Calculations on KCuMnS₂ (P4₂/mmc) with r²SCAN yield a density of 3.61 g/cm³, an energy above competing phases of -17 meV/atom and a cohesive energy of 3.81 eV/atom.
Measurements on LaI3 (Cmcm) find a density of 5.63 g/cm³ and a cohesive energy of 3.67 eV per atom (heats of formation). With r²SCAN, we obtain for LaI₃ (P6̄) a density of 4.25 g/cm³ and a cohesive energy of 3.68 eV/atom.
Calculations on Tc₂OsC (P3̄m1) with r²SCAN yield a density of 13.83 g/cm³, a cohesive energy of 7.12 eV/atom and a states at Fermi level of 0.426 per eV per atom.
With r²SCAN, we obtain for LaHf4Zn8 (P6/mmm) a density of 9.82 g/cm³, an energy above competing phases of 18 meV/atom, a cohesive energy of 3.45 eV/atom and a states at Fermi level of 0.63 per eV per atom.
With r2SCAN+U, we obtain for CrBO₃ (Pnma) a density of 4.11 g/cm³ and an energy above competing phases of 53 meV/atom.
With r²SCAN, we obtain for K2ThIrO6 (Fm-3m) a density of 6.67 g/cm³ and a cohesive energy of 5.31 eV/atom.
With GGA-PBEsol, we obtain for LaCuAs2 (P4/nmm) a density of 7.260 g/cm³, a mean distance to the nearest neighbour of 2.701 Å, a lattice constant a of 3.976 Å, a lattice constant c of 10.19 Å and a mean distance from the La site to its 12 nearest neighbours of 3.171 Å.
Calculations on Th₃CN₂ (P3̄m1) with GGA-PBE yield a density of 11.29 g/cm³, an energy above competing phases of -2 meV/atom, a cohesive energy of 7.35 eV/atom and a states at Fermi level of 0.39 per eV per atom.
With r2SCAN+rVV10, we obtain for B₂SeS (R3m) a density of 3.68 g/cm³, an energy above competing phases of 38 meV/atom and a cohesive energy of 4.92 eV/atom.
Calculations on RbSb2Se4 (P-1) with r2SCAN+rVV10 yield a density of 5.12 g/cm³, an energy above competing phases of -15 meV/atom and a cohesive energy of 3.05 eV/atom.
As measured, LiYO2 (phase not stated) has a density of 4.12 g/cm³. Calculations on tetragonal LiYO₂ (I4₁/amd) with r²SCAN yield a density of 4.16 g/cm³, an energy above competing phases of 32 meV/atom and a cohesive energy of 5.99 eV/atom.
With GGA-PBE, we obtain for CsBa₂TaNb₂O₈S₂ (P4/mmm) a density of 5.60 g/cm³, an energy above competing phases of 62 meV/atom and a cohesive energy of 6.12 eV/atom.
Calculations on Rb₂NaMnF₆ (I4/mmm) with r²SCAN yield a density of 4.01 g/cm³, an energy above competing phases of -32 meV/atom and a cohesive energy of 4.15 eV/atom.
Calculations on HfMnFe (Imma) with r²SCAN yield a density of 10.96 g/cm³, an energy above competing phases of 59 meV/atom, a cohesive energy of 4.92 eV/atom and a states at Fermi level of 0.57 per eV per atom.
With r²SCAN, we obtain for KC₂N₃ (C2) a density of 1.57 g/cm³, an energy above competing phases of 137 meV/atom and a cohesive energy of 5.19 eV/atom.
With r²SCAN, we obtain for RbBiSc₂O₆ (R3̄) a density of 4.37 g/cm³ and a cohesive energy of 5.29 eV/atom.
With GGA-PBE, we obtain for Hf4N5 (I4/m) a density of 11.37 g/cm³, an energy above competing phases of 8 meV/atom, a cohesive energy of 7.37 eV/atom and a states at Fermi level of 0.17 per eV per atom.
Calculations on CuAu-ordered GaAlAs₂ with optB86b-vdW yield a density of 4.43 g/cm³ and an energy above competing phases of 4 meV/atom.
When MgV2O4 (magnesiocoulsonite, Fd-3m) is measured, the density is 4.31 g/cm³. Calculations on MgV₂O₄ (P2₁/c) with PBE+U yield a density of 4.22 g/cm³.
Calculations on BAlP₂ (R3m) with GGA-PBEsol yield a density of 2.619 g/cm³, a mean distance to the nearest neighbour of 2.076 Å, a lattice constant a of 3.504 Å, a lattice constant c of 17.84 Å and a mean distance from the B site to its 4 nearest neighbours of 2.074 Å.
Calculations on AgPH₂Se₂ (C2/m) with rev-vdW-DF2 yield a density of 4.46 g/cm³ and an energy above competing phases of 7 meV/atom.
With r²SCAN, we obtain for Li2CuN (P63/mmc) a density of 4.24 g/cm³, a cohesive energy of 3.08 eV/atom and a states at Fermi level of 0.089 per eV per atom.
Calculations on ScAlSi2O7 (C2) with r²SCAN yield a density of 3.48 g/cm³, an energy above competing phases of 34 meV/atom and a cohesive energy of 6.61 eV/atom.
With r2SCAN+U, we obtain for BeFe₂O₄ (Pnma) a density of 4.64 g/cm³ and an energy above competing phases of 29 meV/atom.